We ran PET-MAD-S 1.6+D3(BJ) (machine-learned potential) on ordered Mg0.25Cd0.5Hg0.25Te (space group P3m1) and found that its bulk modulus K is 40 GPa. When AsIn4N2P (space group R3m) is calculated with PBEsol, the average DOS within approximately ±0.4 eV of the Fermi level is 0.112 states/eV per atom. We ran r2SCAN on ordered W0.5Mo0.5 (space group P4/nmm) and found that its rigidity modulus is 143 GPa, its E is 370 GPa, its Poisson ratio (ν) is 0.29, its density ρ is 14.7 g/cc, its B is 297 GPa and its universal anisotropy factor AU is 0.09. When Nb14PtSn (space group Cmmm) is calculated with r2SCAN, the volume-normalised absorption cross-section of a small spherical particle in water over 400–700 nm is 13 μm²/μm³ and the volume-normalised absorption cross-section of a small spherical particle in water over 700–1350 nm is 3.5 μm²/μm³. When AgMg2GaS4 (silver magnesium gallium sulfide) (space group I-42m) (600 K) is calculated with r2SCAN, the percentage ratio of third-order to harmonic forces under classical thermal sampling is 30, the percent 4-phonon contribution to τ⁻¹ of heat-carrying phonons is 34 and the coherences' conductivity κC as a percentage of total lattice thermal conductivity is 15. We ran r2SCAN on TiRhCuSi2 (titanium rhodium copper silicide) (space group I-4m2) and found that its phonon-limited in-plane resistivity ρab at 300 K is 44.32 uOhm cm, its ρc (phonon-limited, 300 K) is 38.96 uOhm cm, its electron-phonon coupling strength λ is 0.367 and its electron mean free path at 300 K is 5.512 nm. We ran r2SCAN on the Ba-Mg-Zn compound BaMg6Zn6 (space group Immm) and found that its ΔHf is -0.13 eV/atom. We ran HSE06 on the (110) surface plane of TlGaTe2 (thallium gallium ditelluride) (space group I4/mcm) (terminated by half a plane of Tl, with Te beneath, from the bulk band edges) and found that its surface ionization energy is 4.38 eV. When monoclinic divanadium trioxide is calculated with r2SCAN+U, the density ρ is 4.91 g/cc and the energy above the lowest-energy combination of other phases is -47 meV/atom. Experiment gives V2O3 (R-3c) a density of 4.87 g/cm³ (293 K). When an O interstitial in Ag2AsCuO4 (space group P1) is calculated with r2SCAN with HSE06 band edges (remark: further charges may be stable), the Franck–Condon shift for hole capture at charge -1 is 0.21 eV, the mean energy of the phonons coupled to hole capture by a centre of charge -1 is 38 meV and the lower limit of the Huang-Rhys parameter for hole capture at q = -1 is 5.5. We ran r2SCAN on Ag2Cu2TiS4 (silver copper titanium sulfide) (space group I-42m) (remark: signs depend on the cell's orientation) and found that its piezoelectric tensor component e14 is -0.31 C m⁻² and its piezoelectric tensor component e36 is -0.06 C m⁻². We ran r2SCAN+rVV10 on LiHgI (lithium mercury iodide) (space group Cmcm) and found that its iodine electric field gradient (Vzz) is 7.56 ×10²¹ V/m² and its iodine electric field gradient (EFG) asymmetry parameter is 0.83.